DFT-r2SCAN gives CeIrH3 in Cmcm a site moments (Ce) of 0.86 μB.
r2SCAN+U gives InCuCsP6O18 in #2 a site moments (Cu) of 0.79 μB.
r2SCAN+U+rVV10 gives VCeI6 in #162 a site moments (Ce) of 0.33 μB, a site moments (V) of 2.56 μB and a site moments (I) of -0.03 μB.
r2SCAN+rVV10 gives PuLi3Br8 in #12 a site moments (Pu) of 3.99 μB.
DFT-r2SCAN gives ZnMn2C in #166 a site moments (Mn) of 2.46 μB, a site moments (Zn) of -0.09 μB and a site moments (C) of -0.28 μB.
r2SCAN+rVV10 gives Sr2CaGeN in P4/mmm a site moments (Ge) of 0.07 μB.
DFT-r2SCAN gives Y6ZnIn2 in P-62m a site moments (Zn) of -0.06 μB and a site moments (In) of -0.08 μB.
r2SCAN+rVV10 gives KMn2Cr3Te8 in C2/m a site moments (Mn) of 4.13 μB.
r2SCAN+rVV10 predicts that PuHI in #129 has a site moments (Pu) of 4.81 μB and a site moments (H) of 0.04 μB.
r2SCAN+rVV10 gives C12H10CoN6O6 in #14 a site moments (Co) of 2.58 μB.
r2SCAN+U+rVV10 predicts that TiTlK2Cl6 in #2 has a site moments (Ti) of 0.83 μB.
r2SCAN+rVV10 gives PuZnRbTe3 in #63 a site moments (Pu) of 4.97 μB.
DFT-r2SCAN gives PuCuCaS3 in #63 a site moments (Pu) of 4.72 μB.
DFT-r2SCAN gives Pu3Pa2ThP6 in #12 a site moments (Pa) of 0.04 μB.
DFT-r2SCAN predicts that Pt3Co2Fe3 in #71 has a site moments (Co) of 1.98 μB.
r2SCAN+rVV10 predicts that Rb2SrUSe4 in P2/m has a site moments (U) of 2.01 μB.
DFT-r2SCAN gives SrLa2Y in R3m a site moments (Sr) of 0.14 μB and a site moments (Y) of -0.06 μB.
r2SCAN+rVV10 predicts that CsNa2GdBr6 in R3 has a site moments (Gd) of 6.98 μB.
DFT-r2SCAN predicts that Ag5OF4 in I4/m has a site moments (O) of 0.32 μB and a site moments (F) of 0.03 μB.
r2SCAN+U gives Cu4BrCl5 in Pmmn a site moments (Br) of 0.08 μB.
DFT-r2SCAN gives CoMnSb in #129 a site moments (Mn) of 3.81 μB, a site moments (Co) of 1.25 μB and a site moments (Sb) of -0.04 μB.
r2SCAN+U+rVV10 predicts that MoRbH2Cl8 in #2 has a site moments (Mo) of 0.78 μB.
r2SCAN+rVV10 gives K3GdBr3Cl3 in R3 a site moments (Gd) of 6.95 μB.